Calculations on AlHf [P4/mmm, #123] with r²SCAN yield a total spin moment per formula unit of 0.00 μB.
Calculations on CsCl-type uranium antimonide with r²SCAN yield a net magnetic moment of 3.02 μB per formula unit.
With r²SCAN, we obtain for Mn2CeSi2 [I4/mmm, #139] a magnetic moment of 1.03 μB/formula unit.
Calculations on ZrNb5C4 [C2/m] with DFT-LDA yield a magnetic moment per formula unit of 0.00 μB.
Calculations on InPt2Y5 [I4/mcm, #140] with r²SCAN yield a net magnetic moment of 0.58 μB per formula unit.
With r²SCAN, we obtain for Gd3BiO3 [C2/m] a total magnetic moment of 0.00 μB per formula unit.
With r²SCAN, we obtain for Al4Mo [Cmmm, #65] (remark: the magnetic order is undecided) a net magnetic moment of 0.8 μB/formula unit.
Calculations on BeAg2SiSe4 [I-4, #82] with r2SCAN+rVV10 yield a net moment per formula unit of 0.00 μB.
With r2SCAN+U, we obtain for Fe4YBaO8 [P1, #1] (remark: the magnetic order is undecided) a total spin moment of 0.00 μB/formula unit.
Calculations on IrCaGe2 [Immm, #71] with r²SCAN yield a total magnetic moment of 0.00 μB per formula unit.
With B3LYP, we obtain for MnLiF3 [R-3, #148] a net moment per formula unit of 0.00 μB.
With r2SCAN+rVV10, we obtain for CuY2Se [Cmcm, #63] a magnetic moment of 0.00 μB/formula unit.
Calculations on Mn2Ta Laves phase with RPBE (remark: in its own antiferromagnetic order) yield a total magnetic moment per formula unit of 0.00 μB.
Calculations on ReNbNa2O6 [P2_1/c, #14] with r²SCAN yield a magnetic moment of 0.00 μB/formula unit.
Calculations on Ca2SrF6 [Immm, #71] with r2SCAN+rVV10 yield a total spin moment per formula unit of 0.00 μB.
Calculations on FeMnKAs2 [Cmme, #67] with GGA-PBE (remark: another spin order may be lower) yield a net moment per formula unit of 2.88 μB.